First-principles data

Compound	Symmetry	Functional	Result
HgNa4As2	R-3m, No. 166	r2SCAN+rVV10	m* of holes parallel to the (001) plane 1.1 m_0; c-axis hole mass mh,c 1.5 m_0
CoY2F8	C2/m, No. 12	r2SCAN+U	effective mass of holes at 3° to the c-axis 26 m_0
RbBF4	Pnma	DFT (r2SCAN)	mh* along b 50 m_0
KNiRhF6	Imma	r2SCAN+U	mh* along b 2.2 m_0
AgMg3C4O12	C2, No. 5	DFT (r2SCAN)	hole effective mass along a direction 6° from [10−1] 6.7 m_0; mh* along b 44 m_0; hole effective mass along a direction 19° from [101] 48 m_0
CuYCsBr6	P1, No. 1	r2SCAN+rVV10	effective mass of holes at 11° to the c-axis 2.9 m_0; hole effective mass along a direction 7° from [1−10] 3.9 m_0; hole effective mass along a direction 19° from [110] 8.2 m_0
MgLaON	Pca21, No. 29	DFT (r2SCAN)	c-axis hole mass mh,c 0.38 m_0; effective mass of holes in the a direction 3.2 m_0; mh* along b 7.6 m_0
Cs2PdBr4 (cesium tetrabromopalladate(II))	P4/mmm, No. 123	r2SCAN+rVV10	m* of holes parallel to the (001) plane 16 m_0; c-axis hole mass mh,c 4.8 m_0
Kurrol's salt potassium metaphosphate	-	DFT (r2SCAN)	mh* along b 14 m_0
thortveitite-type indium germanate	-	DFT (r2SCAN)	mh at 9° to [100] 1.5 m_0; hole effective mass mh* at 9° from the (001) normal 7.3 m_0; mh* along b 7.3 m_0
SrCaCuO2Cl2	I4mm	DFT (r2SCAN)	m* of holes parallel to the (001) plane 0.39 m_0
K2CuSe2O8	P-1, No. 2	DFT (r2SCAN)	effective mass of holes in the a direction 4.0 m_0
C10H22PPt	P-1, No. 2	r2SCAN+rVV10	hole effective mass mh* at 11° from the (001) normal 23 m_0
NaSb2F7·H2O	P21/c, No. 14	DFT (r2SCAN)	hole effective mass along a direction 18° from [101] 2.0 m_0; mh* along b 3.3 m_0; hole effective mass along a direction 29° from [10−1] 14 m_0
NaMgMnBr5	C2/c	r2SCAN+U+rVV10	hole effective mass along a direction 5° from [101] 1.5 m_0; hole effective mass along a direction 12° from [10−1] 23 m_0
La2B4O9	P-1, No. 2	DFT (r2SCAN)	hole effective mass along a direction 5° from [10−1] 4.8 m_0; hole effective mass mh* at 12° from the b* axis 11 m_0; hole effective mass along a direction 15° from [101] 20 m_0
Nb2AcLaO8	I-4, No. 82	DFT (r2SCAN)	m* of holes parallel to the (001) plane 2.6 m_0; c-axis hole mass mh,c 6.6 m_0
UPO4Cl	Cmcm, No. 63	r2SCAN+U	effective mass of holes in the a direction 5.2 m_0; c-axis hole mass mh,c 7.8 m_0; mh* along b 11 m_0
AuCs3F2	Pmc21, No. 26	r2SCAN+rVV10	effective mass of holes in the a direction 0.39 m_0; c-axis hole mass mh,c 5.7 m_0; mh* along b 21 m_0
YBiO3	Pnma	DFT (r2SCAN)	c-axis hole mass mh,c 1.2 m_0; effective mass of holes in the a direction 1.6 m_0; mh* along b 2.2 m_0
scheelite-type hafnium germanate	-	DFT (r2SCAN)	m* of holes parallel to the (001) plane 2.3 m_0; c-axis hole mass mh,c 29 m_0
Ba2Ca2Sb2O	I4/mmm	r2SCAN+rVV10	m* of holes parallel to the (001) plane 0.19 m_0; c-axis hole mass mh,c 2.6 m_0
FeHoTeO6	P-31c, No. 163	r2SCAN+U	m* of holes parallel to the (001) plane 7.0 m_0; c-axis hole mass mh,c 16 m_0
PrRhO3	Pnma	DFT (r2SCAN)	mh* along b 1.3 m_0; effective mass of holes in the a direction 2.8 m_0; c-axis hole mass mh,c 2.8 m_0
AgCeOTe	P4/nmm, No. 129	DFT (r2SCAN)	c-axis hole mass mh,c 37 m_0
C6H4S4	P21/c, No. 14	r2SCAN+rVV10	mh at 8° to [100] 1.7 m_0; mh* along b 2.1 m_0; hole effective mass mh* at 8° from the (001) normal 5.2 m_0
Ba4MgTa10O30	Imm2	DFT (r2SCAN)	effective mass of holes in the a direction 1.8 m_0; c-axis hole mass mh,c 1.9 m_0; mh* along b 20 m_0
PbN2Cl2	C2/m, No. 12	r2SCAN+rVV10	effective mass of holes in the a direction 1.7 m_0; mh* along b 1.8 m_0
Gd4Na5Si4O16F	I-4, No. 82	DFT (r2SCAN)	m* of holes parallel to the (001) plane 24 m_0; c-axis hole mass mh,c 5.8 m_0
SbB3O6	C2, No. 5	DFT (r2SCAN)	mh at 6° to [100] 1.7 m_0; mh* along b 2.9 m_0; hole effective mass mh* at 6° from the (001) normal 13 m_0
As2P	Cm, No. 8	r2SCAN+rVV10	effective mass of holes at 4° to the c-axis 0.19 m_0; hole effective mass at 4° from the a* axis 0.40 m_0; mh* along b 1.7 m_0
BaCN2 (barium cyanamide)	R-3m, No. 166	DFT (r2SCAN)	m* of holes parallel to the (001) plane 1.9 m_0; c-axis hole mass mh,c 0.82 m_0